Calculated properties

Within r²SCAN with HSE06 band edges, a Sb(Ge) center in CaMg3GeN4 in No. 8 (in equilibrium with the phases into which the crystal would decompose) is found to have a formation energy in the +1 charge state with the Fermi level at the valence band maximum of 0.99 eV.

A Li(i) center in tetragonal GeO2 (in the growth that favours it most) was studied in r²SCAN with HSE06 band edges, where its formation energy in the +1 charge state with the Fermi level at the valence band maximum equals -1.28 eV and its formation energy in the 0 charge state with the Fermi level at the valence band maximum equals 2.43 eV.

Within r²SCAN with HSE06 band edges, a Cu(Ba) center in rhombohedral BaTiO3 in No. 160 (in the growth that favours it most) is found to have a formation energy in the +1 charge state with the Fermi level at the valence band maximum of -0.12 eV and a formation energy in the -1 charge state with the Fermi level at the valence band maximum of 4.07 eV.

Within r²SCAN with HSE06 band edges, a Ni(Zn) center in Zn3SeS2 in No. 9 (site 4a at 0.02 0.41 0.01, in the growth that favours it most) is found to have a formation energy in the +1 charge state with the Fermi level at the valence band maximum of 0.04 eV, a formation energy in the 0 charge state with the Fermi level at the valence band maximum of 0.41 eV, a formation energy in the -1 charge state with the Fermi level at the valence band maximum of 2.52 eV and a formation energy in the -2 charge state with the Fermi level at the valence band maximum of 6.04 eV.

A Li(Zn) center in ordered Mg0.25Zn0.75Se in No. 121 (site 4d at 0 0.5 0.25, in the growth that favours it most) was studied in r²SCAN with HSE06 band edges (remark: further charges may be stable), where its formation energy in the +1 charge state with the Fermi level at the valence band maximum equals 1.47 eV, its formation energy in the 0 charge state with the Fermi level at the valence band maximum equals 1.16 eV and its formation energy in the -1 charge state with the Fermi level at the valence band maximum equals 1.38 eV.

A Lu(i) center in Lu2ZrO5 in No. 63 (in the growth that favours it most) was studied in r²SCAN with HSE06 band edges, where its formation energy in the +3 charge state with the Fermi level at the valence band maximum equals -10.48 eV, its formation energy in the +2 charge state with the Fermi level at the valence band maximum equals -5.86 eV and its formation energy in the +1 charge state with the Fermi level at the valence band maximum equals -1.50 eV.

Within r²SCAN+rVV10 with HSE06 band edges, Te on Al's site in InAlTe3 in Cc (in the growth that favours it most) (remark: further charges may be stable) is found to have a formation energy in the +1 charge state with the Fermi level at the valence band maximum of 0.91 eV, a formation energy in the 0 charge state with the Fermi level at the valence band maximum of 1.25 eV, a formation energy in the -1 charge state with the Fermi level at the valence band maximum of 1.97 eV, a formation energy in the -2 charge state with the Fermi level at the valence band maximum of 3.48 eV and a formation energy in the -3 charge state with the Fermi level at the valence band maximum of 4.89 eV.

An O(N) center in β-Si3N4 (site 2c at 1/3 2/3 0.25, in the growth that favours it most) was studied in r²SCAN with HSE06 band edges, where its formation energy in the +1 charge state with the Fermi level at the valence band maximum equals -1.51 eV, its formation energy in the 0 charge state with the Fermi level at the valence band maximum equals 2.61 eV and its formation energy in the -1 charge state with the Fermi level at the valence band maximum equals 6.47 eV.

Within r²SCAN with HSE06 band edges, a Ti(Zr) center in ordered SrZr0.75Ti0.25O3 in No. 2 (site 1a at 0 0 0, in the growth that favours it most) (remark: further charges may be stable) is found to have a formation energy in the 0 charge state with the Fermi level at the valence band maximum of 0.16 eV.

Within r²SCAN with HSE06 band edges, B vacancy in Mg2(BO3)F in Pnma (in the growth that favours it most) is found to have a formation energy in the +2 charge state with the Fermi level at the valence band maximum of 1.78 eV, a formation energy in the +1 charge state with the Fermi level at the valence band maximum of 2.15 eV, a formation energy in the 0 charge state with the Fermi level at the valence band maximum of 4.85 eV, a formation energy in the -1 charge state with the Fermi level at the valence band maximum of 7.24 eV, a formation energy in the -2 charge state with the Fermi level at the valence band maximum of 10.48 eV and a formation energy in the -3 charge state with the Fermi level at the valence band maximum of 14.76 eV.

Within r²SCAN with HSE06 band edges, a Si(P) center in Zn7P10 in No. 43 (site 16b at 0.05 0.37 0.6, in the growth that favours it most) is found to have a formation energy in the +1 charge state with the Fermi level at the valence band maximum of 0.98 eV, a formation energy in the 0 charge state with the Fermi level at the valence band maximum of 1.47 eV and a formation energy in the -1 charge state with the Fermi level at the valence band maximum of 1.99 eV.

Within r²SCAN with HSE06 band edges, a Ca(Na) center in NaCaSiO3(OH) in No. 4 (in the growth that favours it most) is found to have a formation energy in the +1 charge state with the Fermi level at the valence band maximum of -2.21 eV.

An Al(Mg) center in CaMg3SiN4 in No. 88 (site 16f at 0.03 0.09 0.56, in the growth that favours it most) was studied in r²SCAN with HSE06 band edges, where its formation energy in the +1 charge state with the Fermi level at the valence band maximum equals -2.07 eV, its formation energy in the 0 charge state with the Fermi level at the valence band maximum equals 1.47 eV and its formation energy in the -1 charge state with the Fermi level at the valence band maximum equals 5.29 eV.

Within r²SCAN with HSE06 band edges, a V(Ag) center in AgAuO2 in No. 14 (in equilibrium with the phases into which the crystal would decompose) is found to have a formation energy in the 0 charge state with the Fermi level at the valence band maximum of 1.76 eV and a formation energy in the -1 charge state with the Fermi level at the valence band maximum of 1.88 eV.

Interstitial O in B-Nb2O5 in C2/c (in the growth that favours it most) was studied in r²SCAN with HSE06 band edges, where its formation energy in the 0 charge state with the Fermi level at the valence band maximum equals 2.85 eV, its formation energy in the -1 charge state with the Fermi level at the valence band maximum equals 5.37 eV and its formation energy in the -2 charge state with the Fermi level at the valence band maximum equals 7.68 eV.

A V(Mg) center in MgZrIrIn in No. 216 (in the growth that favours it most) was studied in r²SCAN with HSE06 band edges (remark: further charges may be stable), where its formation energy in the -2 charge state with the Fermi level at the valence band maximum equals 0.61 eV.

A F(S) center in kesterite Ag2ZnGeS4 in No. 82 (in the growth that favours it most) was studied in r²SCAN with HSE06 band edges, where its formation energy in the +1 charge state with the Fermi level at the valence band maximum equals -0.03 eV, its formation energy in the 0 charge state with the Fermi level at the valence band maximum equals 1.63 eV and its formation energy in the -1 charge state with the Fermi level at the valence band maximum equals 2.75 eV.

Within r²SCAN with HSE06 band edges, a V(Mg) center in Mg2CdS3 in No. 43 (site 8a at 0 0 0, in the growth that favours it most) (remark: further charges may be stable) is found to have a formation energy in the -2 charge state with the Fermi level at the valence band maximum of 6.01 eV.

A Li(Zn) center in Zn(NH3)CO3 in No. 33 (in equilibrium with the phases into which the crystal would decompose) was studied in r²SCAN+rVV10 with HSE06 band edges (remark: further charges may be stable), where its formation energy in the 0 charge state with the Fermi level at the valence band maximum equals 1.94 eV and its formation energy in the -1 charge state with the Fermi level at the valence band maximum equals 4.09 eV.

Within r²SCAN+rVV10 with HSE06 band edges, Sb on As's site in Ga2SbAs in I-42d (in the growth that favours it most) is found to have a formation energy in the 0 charge state with the Fermi level at the valence band maximum of 0.14 eV.

A F(O) center in TiSn9O20 in No. 12 (site 4i at 0.06 0 0.25, in the growth that favours it most) was studied in r²SCAN with HSE06 band edges (remark: further charges may be stable), where its formation energy in the +1 charge state with the Fermi level at the valence band maximum equals -2.69 eV and its formation energy in the 0 charge state with the Fermi level at the valence band maximum equals 0.09 eV.

Within r²SCAN with HSE06 band edges, a V(Ba) center in Ba3Al(BO3)3 in No. 148 (in the growth that favours it most) is found to have a formation energy in the +3 charge state with the Fermi level at the valence band maximum of 2.59 eV, a formation energy in the +1 charge state with the Fermi level at the valence band maximum of 3.23 eV, a formation energy in the -1 charge state with the Fermi level at the valence band maximum of 4.41 eV and a formation energy in the -2 charge state with the Fermi level at the valence band maximum of 6.31 eV.

A Dy(Mg) center in Mg2GaPN4 in No. 31 (in the growth that favours it most) was studied in r²SCAN with HSE06 band edges (remark: further charges may be stable), where its formation energy in the +1 charge state with the Fermi level at the valence band maximum equals -0.71 eV and its formation energy in the -1 charge state with the Fermi level at the valence band maximum equals 6.42 eV.

A S(F) center in rhombohedral AlF3 (in the growth that favours it most) was studied in r²SCAN with HSE06 band edges (remark: further charges may be stable), where its formation energy in the +2 charge state with the Fermi level at the valence band maximum equals -3.06 eV, its formation energy in the 0 charge state with the Fermi level at the valence band maximum equals 2.92 eV and its formation energy in the -1 charge state with the Fermi level at the valence band maximum equals 9.42 eV.

A V(O) center in Aurivillius-phase CaBi2Ta2O9 in No. 36 (site 4a at 0 0.33 0.43, in the growth that favours it most) was studied in r²SCAN with HSE06 band edges (remark: further charges may be stable), where its formation energy in the +2 charge state with the Fermi level at the valence band maximum equals -3.43 eV, its formation energy in the +1 charge state with the Fermi level at the valence band maximum equals 0.26 eV and its formation energy in the 0 charge state with the Fermi level at the valence band maximum equals 4.29 eV.

A Cl(O) center in ordered Ge0.5Si0.5O2 in No. 152 (site 6c at 0.13 0.72 0.79, in the growth that favours it most) was studied in r²SCAN with HSE06 band edges, where its formation energy in the +1 charge state with the Fermi level at the valence band maximum equals -1.64 eV, its formation energy in the 0 charge state with the Fermi level at the valence band maximum equals 3.00 eV and its formation energy in the -1 charge state with the Fermi level at the valence band maximum equals 7.89 eV.

Within r²SCAN with HSE06 band edges, a C(As) center in luzonite Ga0.75Al0.25As in No. 215 (in the growth that favours it most) is found to have a formation energy in the 0 charge state with the Fermi level at the valence band maximum of 2.13 eV and a formation energy in the -1 charge state with the Fermi level at the valence band maximum of 2.17 eV.

A V(F) center in ZrSnF6 in No. 13 (site 4g at 0.11 0.2 0.03, in the growth that favours it most) was studied in r²SCAN+rVV10 with HSE06 band edges (remark: further charges may be stable), where its formation energy in the +1 charge state with the Fermi level at the valence band maximum equals -1.74 eV, its formation energy in the 0 charge state with the Fermi level at the valence band maximum equals 1.75 eV and its formation energy in the -1 charge state with the Fermi level at the valence band maximum equals 6.01 eV.

N on Te's site in BiScTe3 in R3m (site 3a at 0 0 0.82, in the growth that favours it most) was studied in r²SCAN+rVV10 with HSE06 band edges, where its formation energy in the 0 charge state with the Fermi level at the valence band maximum equals 1.72 eV and its formation energy in the -1 charge state with the Fermi level at the valence band maximum equals 1.73 eV.

A Mg(Cu) center in ordered CuAlSe0.5S1.5 in No. 5 (in the growth that favours it most) was studied in r²SCAN with HSE06 band edges, where its formation energy in the +1 charge state with the Fermi level at the valence band maximum equals -0.58 eV, its formation energy in the 0 charge state with the Fermi level at the valence band maximum equals 2.13 eV and its formation energy in the -1 charge state with the Fermi level at the valence band maximum equals 4.21 eV.

Within r²SCAN with HSE06 band edges, an Y(Sr) center in SrLaMgTaO6 in No. 7 (in the growth that favours it most) (remark: further charges may be stable) is found to have a formation energy in the +1 charge state with the Fermi level at the valence band maximum of -3.82 eV and a formation energy in the 0 charge state with the Fermi level at the valence band maximum of 1.01 eV.

Si vacancy in Bi2Si2O7 in C2/m (in the growth that favours it most) was studied in r²SCAN with HSE06 band edges, where its formation energy in the +3 charge state with the Fermi level at the valence band maximum equals 3.11 eV, its formation energy in the +1 charge state with the Fermi level at the valence band maximum equals 4.13 eV, its formation energy in the 0 charge state with the Fermi level at the valence band maximum equals 4.86 eV, its formation energy in the -1 charge state with the Fermi level at the valence band maximum equals 5.45 eV, its formation energy in the -2 charge state with the Fermi level at the valence band maximum equals 6.60 eV and its formation energy in the -4 charge state with the Fermi level at the valence band maximum equals 9.69 eV.